| formula | space group | theory | remark | result |
|---|---|---|---|---|
| CsNdSe2 | R-3m | HSE06 | - | conventional cell volume (hexagonal axes) 417.1 Å³; number of atoms in the cell 12; volume per atom 34.76 Å³ |
| Si2Bi3PO14 | P1 | MACE-MPA-0 (machine-learned potential) | - | conventional cell volume 274.0 Å³; number of atoms in the cell 20 |
| SnSbSe2S2 | P-3m1 | r²SCAN+rVV10 | - | conventional cell volume 149.7 Å³; number of formula units Z 1 |
| Au4Ag2Li2Cd | C2/m | PBEsol | - | conventional cell volume (Z = 2) 296.0 Å³ |
| CoPd2In2 | P3m1 | HSE06 | doubtful | conventional cell volume 92.59 Å³; number of atoms in the cell 5 |
| CaNbO3(OH) | P21 | r2SCAN | - | conventional cell volume 162.3 Å³; number of formula units Z 2 |
| chalcocyanite (copper sulfate) | - | AM05 | - | conventional cell volume (Z = 4) 280.3 Å³ |
| CdSbTe3 | C2/m | PBE+D3(BJ) | - | conventional cell volume 656.3 Å³; number of formula units Z 4 |
| SrNiF6 | R-3 | CHGNet 0.3.0+D3(BJ) (machine-learned potential) | - | conventional cell volume (hexagonal axes) 323.3 Å³; number of formula units Z 3 |
| AuCu3-type YSn3 | Pm-3m | r²SCAN+rVV10 | - | conventional cell volume 102.0 Å³; number of formula units Z 1 |
| scheelite-type potassium perrhenate | - | r2SCAN | - | conventional cell volume 406.1 Å³; number of atoms in the cell 24 |
| TiNbZn2 | P4/mmm | PBEsol | - | conventional cell volume (Z = 1) 60.45 Å³ |
| Gd2LuAu2 | P4/mbm | r2SCAN | - | conventional cell volume 253.5 Å³; number of formula units Z 2 |
| MgNiCuSb | F-43m | r2SCAN | - | conventional cell volume 244.0 Å³; number of formula units Z 4 |
| Zr4TeSe | C2/m | SevenNet-0 (machine-learned potential) | - | conventional cell volume (24 atoms) 560.0 Å³; volume per atom 23.33 Å³ |
| sodium chromium disulfide (NaCrS2) | P-3m1 | LC-ωPBE | - | conventional cell volume 70.11 Å³; number of formula units Z 1 |